DFT results

With PBE, we obtain for PrMn₄Fe₂Ge₆ (No. 35) a V/N of 15 Å³ per atom. With r²SCANh, we obtain for (H₃O)KSO₄ (No. 14) a V/N of 11 Å³ per atom.